DFT results

Crystal & Symmetry & Case & Theory & Remark & Result \\
\hline
triclinic Hf3Y4O12 & P-1 & Al_Hf center, site 2i at 0.49 0.99 0.75 & r²SCAN with HSE06 band edges & further charges may be stable & trap level E_t − E_v (0/-) 1.34 eV; trap depth E_c − E_t (0/-) 4.78 eV \\
monoclinic Bi2Sr2O2Se3 & C2/m & F_Se center, site 4i at 0.37 0 0.29 & HSE & - & trap level E_t − E_v (+/-) 1.09 eV; trap depth E_c − E_t (+/-) 0.60 eV \\
hexagonal BN & - & H_i–V_N & r²SCAN & - & trap level E_t − E_v (2+/0) 0.83 eV; trap level E_t − E_v (0/-) 4.31 eV \\
orthorhombic Zr3O3N2 & Cmcm & N_i center & r²SCAN with HSE06 band edges & further charges may be stable & trap level E_t − E_v (3+/+) 1.37 eV; trap depth E_c − E_t (3+/+) 2.70 eV; trap level E_t − E_v (+/0) 1.59 eV; trap depth E_c − E_t (+/0) 2.49 eV; trap level E_t − E_v (0/-) 1.98 eV; trap depth E_c − E_t (0/-) 2.10 eV \\